Simulation summary

Q: What does r2SCAN meta-GGA give for Ga5 La1 Rh1 (No. 123)?
A: The stiffness matrix element C11 is 169 GPa, the stiffness matrix element C12 is 34.5 GPa, the stiffness matrix element C13 is 51.5 GPa, the stiffness matrix element C33 is 161 GPa, the stiffness matrix element C44 is 51.5 GPa and the stiffness matrix element C66 is 43.5 GPa.

Task: estimate the r2SCAN meta-GGA result for As1 Cu3 S3 Se1 (No. 8) (remark: without LO-TO splitting).
Answer: ω_max(Γ) 315 cm⁻¹

Q: What does HSE06 hybrid DFT give for the (021) surface of AsTeS3 (P21/c) (ending in S over S and As2S, from the bulk band edges)?
A: The E_vac − E_VBM is 5.36 eV.

Q: What does r2SCAN+U give for Fe2(SeO4)3 (R-3)?
A: The effective valence band density of states (300 K) is 1.5e+21 cm^-3, the valence-band separation Ev1 − Ev2 within the VBM spin channel is 0.00 eV and the absolute energy difference between the majority- and minority-spin VBMs is 0.06 eV.

Q: What does r2SCAN meta-GGA give for Nb3In on AlN(000-1)?
A: The interfacial energy is 1.96 J/m2.

Q: What does r2SCAN+U+rVV10 give for Cl2 Fe1 (No. 12)?
A: The effective hole mass parallel to a is 2.8 m0 and the effective hole mass parallel to b is 15 m0.

Q: What does r2SCAN meta-GGA give for F6 K1 Pd1 (No. 166)?
A: The net magnetic moment μ is 0.12 μB per atom.

Q: What does r2SCAN with HSE06 band edges give for Se on S's site in Mg2ZnSeS2 (Cmc21) (in the growth that favours it most)?
A: The defect formation energy ΔHD,q (q = 0, EF = EV) is -0.04 eV and the defect formation energy ΔHD,q (q = -1, EF = EV) is 4.66 eV.

Q: What does r2SCAN meta-GGA give for Ba1 Ga2 Ir1 Pd1 (No. 129)?
A: The spectral extent of optical hyperbolicity is 0.00 eV and the average interband contribution to Im(ε) in the 800–2500 nm range is 33.

Task: estimate the r2SCAN meta-GGA result for B3 BeTe (uniaxial strain ∥ [001]: -1.5%).
Answer: calculated band gap 2.20 eV
Experiment gives unstrained BeTe (F-43m) a band gap of 2.8 eV.

Task: estimate the r2SCAN shifted to the HSE06 gap result for F12 Na6 Rh1 (No. 2).
Answer: long-wavelength index of refraction 2.34, ion-clamped dielectric constant 5.47, optical birefringence (λ → ∞) 1.099, refractive-index anisotropy at 589 nm 0.521, lowest photon energy with direct absorption coefficient α_dir ≥ 1 μm⁻¹ 0.77 eV and calculated excess of the optical onset over the energy gap 0.02 eV

Task: estimate the r2SCAN+rVV10 result for rhombohedral LiPb(10-11) on a tetragonal WSi2(001) substrate.
Answer: ideal work of separation (W_sep) 1.56 J/m2, smallest cross-interface atomic separation 2.69 Å and Φ(LiPb) − Φ(WSi2) -0.48 eV

Q: What does r2SCAN+U and HSE06 give for Cu1 Mn1 O7 P2 (No. 5)?
A: The vibrational frequency with the highest IR intensity is 1028 cm⁻¹, the highest infrared intensity among the vibrational modes is 2291 km/mol, the combined IR intensity of all vibrational modes is 9463 km/mol and the highest LO frequency of the IR-active modes is 1214 cm⁻¹.

Q: What does r2SCAN meta-GGA give for Ca2MgZn3 (R-3m)?
A: The L* is 91, the color coordinate a* is 0.00, the b* is 5 and the CIE 1976 a,b chroma is 5.

Q: What does MS1 give for Sn3Si7 (I-4m2) (-1.5% biaxial strain in the (001) plane)?
A: The calculated band gap is 0.00 eV.

Q: What does r2SCAN meta-GGA give for wurtzite GaAs?
A: The slope of Eg(T) at room temperature from lattice expansion alone is -0.11 meV/K, the band gap shift due to zero-point lattice expansion is -29 meV and the thermal expansion contribution to the band gap renormalization at room temperature (including zero-point expansion) is -43 meV.